Simulation summary

monoclinic Tl3AcPu2Se6 in #12; r2SCAN+rVV10; volume of the unit cell 748.6 Å³; number of formula units Z 2